Cr14 Mo1 O24 (space group P-1, triclinic)
functional: r2SCAN+U
distance to the next valence band of its spin: 0.36 eV

zinc-blende GaAs (space group F-43m, cubic), substitutional Zr on the Ga site
functional: DD-RSH-CAM
transition level above valence band (+1/0): 1.17 eV
transition level below conduction band (+1/0): 0.35 eV

amorphous As–Te–Se (25 at.% As, 21 at.% Te and 54 at.% Se)
functional: r2SCAN+rVV10
remark: a learned potential made the glass; this method failed its lab check; its conductivities tend to be low
Allen-Feldman thermal conductivity at 300 K: 0.145 W/(m K)
thermal diffusivity at 300 K: 0.112 mm²/s

GaAtBr (space group P1)
functional: r2SCAN shifted to the HSE06 gap with spin–orbit coupling
calculated onset above band gap: 0.18 eV
onset of direct absorption at 10 per μm: 2.53 eV
direct absorption at 589 nm: 2.2 per μm
efficiency of an ideal solar cell 0.5 μm thick by direct absorption: 22.2 %

rutile SnO2 (space group P42/mnm, tetragonal), substitutional Au on the Sn site
functional: DD-RSH-CAM
remark: further charges may be stable
emission width at 300 K (hole capture at charge 0): 0.72 eV

F1 Hg2 Rb1 (space group Cmcm, orthorhombic)
functional: r2SCAN+rVV10
hole mass (along a): 0.92 m_e
hole mass (along b): 1.1 m_e
hole mass (along c): 2.9 m_e

Al1 Cu1 Ga1 Sr1 (space group R3m, rhombohedral)
functional: r²SCAN
volume: 22.2 Å³ per atom

Sc4HfN5 (space group Immm), neutral N vacancy, site 4j at 0.5 0 0.3, N-rich
functional: r²SCAN
defect formation energy: 4.41 eV

CaRh2O4 (space group Pnma)
functional: r²SCAN
net moment: 0.00 μB per atom

Au1 Ca2 Sn1 (space group Fm-3m, cubic)
functional: r²SCAN
permittivity at 633 nm (ε1): -6.5
permittivity at 633 nm (ε2): 14

Mg1 N1 Zr2 (space group R3m, rhombohedral)
functional: r²SCAN
wavelength (dip in reflectance): 410 nm
reflectance (dip in reflectance): 38 %

ZnGeN2(010) on cubic ZnS(100)
functional: r2SCAN+rVV10 with HSE06 band edges
valence offset (film less substrate): 0.17 eV
conduction offset (film less substrate): 0.03 eV